crystal & space group & functional & remark & result \\
\hline
MgCdHgS3 & C2221 & PET-MAD-S 1.6+D3(BJ) (machine-learned potential) & - & unit cell volume (Z = 4) 582.9 Å³; volume per atom 24.29 Å³ \\
ThTiBr$_4$Cl$_4$ & No. 82 & r²SCAN+rVV10 & - & cell volume V 621.6 Å³; number of atoms in the cell 20 \\
CdMnP & No. 129 & MACE-MPA-0 (machine-learned potential) & doubtful: it relaxed to a cell whose proportions differ from the given one's by over 8% & unit cell volume (6 atoms) 93.78 Å³; volume per atom 15.63 Å³ \\
Ba7Al(BO3)6 & R-3 & r2SCAN & - & unit cell volume (hexagonal axes, Z = 3) 1400 Å³; volume per atom 14.58 Å³ \\